First-principles data

crystal  symmetry  system  theory  remark  result
ScVMoO$_7$  Pnma  -  r²SCAN+rVV10  -  calculated minimum direct energy gap 2.88 eV
PbRhH$_2$F$_8$  C2/m  -  DFT-HSE06  -  calculated band gap E$_g$ 1.88 eV
CoB$_2$O$_4$  C2/c  $\mathrm{Ga_{Co}}$ defect, 25% Ga  DFT-r2SCAN  not the ground state  total magnetization of the cell 8 μB; largest local spin magnetic moment μ$_{spin}$ 2.424 μB
NaInCr2O8·2H2O  C2/m  electrons  HSE06 + spin-orbit coupling  -  (PF/τ)_max (300 K) 17 ×10¹⁰ W/(m K² s); (PF/τ)_max (600 K) 21 ×10¹⁰ W/(m K² s); (PF/τ)_max (900 K) 21 ×10¹⁰ W/(m K² s)
Nb2Co  I4/mcm  -  DFT-r2SCAN  -  ΔE$_f$ -0.09 eV per atom
KLi2PS4  I-42m  -  DFT-r2SCAN  -  elastic constant C$_{11}$ 61.3 GPa; elastic constant C$_{12}$ 26.5 GPa; elastic constant C$_{13}$ 19.6 GPa; elastic constant C$_{33}$ 39.1 GPa; elastic constant C$_{44}$ 18.5 GPa; elastic constant C$_{66}$ 24.5 GPa
La$_6$Se$_5$  C2/m  -  r²SCAN+rVV10  metallic, and in good metals electrons carry most of the heat  B/G ratio 2.07; speed of longitudinal sound waves 4.14 km s⁻¹; transverse wave speed c$_T$ 2.24 km s⁻¹; Debye velocity 2.50 km s⁻¹; Debye temperature θ$_D$ 239 K; minimum lattice contribution to the thermal conductivity 0.50 W/(m K)
Zr2Ti3Co4  P21/c  -  DFT-r2SCAN  -  calculated band gap E$_g$ 0.00 eV